First-principles data

[PET-OMat-S (machine-learned potential)] zirconium titanium germanide ZrTiGe2 [Pmmn, no. 59]: unit-cell volume = 142.9 Å³, number of formula units Z = 2, volume per atom = 17.87 Å³
[DFT-LDA] zinc(II) oxide [P6_3/mmc, no. 194]: unit-cell volume (Z = 2) = 52.12 Å³
[DFT (PBEsol)] rock-salt germanium carbide: unit-cell volume = 81.97 Å³, number of formula units Z = 4
[BLYP+D3(BJ)] sodium lithium antimonide Na2LiSb [P6_3mc, no. 186]: unit-cell volume = 178.9 Å³, number of formula units Z = 2